Computed values

Q: What does DFT (r2SCAN) give for chalcopyrite MgSiAs2 (I-42d, #122)?
A: The cell volume is 374.2 Å³ and the number of atoms in the cell is 16.

Q: What does PET-MAD-S 1.6 (machine-learned potential) give for SnGeSi (P3m1, #156)?
A: The cell volume is 310.6 Å³ and the number of formula units Z is 4.

Task: estimate the DFT (r2SCAN) result for LaNi2In (Amm2, #38).
Answer: unit-cell volume 153.0 Å³, number of formula units Z 2 and volume per atom 19.12 Å³

Task: estimate the AM05 result for MgScPdSn (F-43m, #216).
Answer: cell volume (16 atoms) 302.5 Å³

Q: What does DFT (r2SCAN) give for Cu2CdGeSSe3 (Cm)?
A: The volume of the unit cell is 355.3 Å³ and the number of atoms in the cell is 16.

Q: What does r2SCAN+rVV10 give for double half-Heusler Ti2Ni2InSb?
A: The unit-cell volume is 407.8 Å³, the number of atoms in the cell is 24 and the volume per atom is 16.99 Å³.

Task: estimate the DFT (r2SCAN) result for CuAl2-type Mn2B.
Answer: cell volume 109.9 Å³, number of formula units Z 4 and volume per atom 9.160 Å³

Q: What does r2SCANh give for Mg2SnP2Te (I-4m2, #119)?
A: The volume of the conventional unit cell (Z = 2) is 328.0 Å³.

Task: estimate the DFT (r2SCAN) result for LaRh2Ge2 (P4/nmm, #129).
Answer: cell volume (10 atoms) 186.1 Å³

Task: estimate the r2SCAN+D3(BJ) result for BeAg2TiS4 (I-42m, #121).
Answer: unit cell volume (Z = 2) 317.7 Å³

Q: What does PET-OMAD-S (machine-learned potential) give for Mg4S2SeTe (R3m)?
A: The unit cell volume (hexagonal axes) is 620.9 Å³, the number of formula units Z is 3 and the volume per atom is 25.87 Å³.

Q: What does r2SCAN+rVV10 give for RbTlCdSe3 (Cc)?
A: The conventional cell volume (96 atoms) is 3077 Å³.

Task: estimate the PET-OMAD-S (machine-learned potential) result for Cd3HgBeSTe4 (Pm).
Answer: volume of the unit cell (Z = 2) 596.4 Å³

Task: estimate the DFT (r2SCAN) result for Ni2Ru (C2/m, #12).
Answer: volume of the conventional unit cell 139.3 Å³, number of atoms in the cell 12 and volume per atom 11.61 Å³

Task: estimate the PBE+D3(BJ) result for CaSO4 (F-43m, #216).
Answer: unit-cell volume (24 atoms) 612.0 Å³

Q: What does DFT (PBEsol) give for CaInMnF6 (P312) (remark: doubtful)?
A: The volume of the unit cell is 149.6 Å³ and the number of atoms in the cell is 9.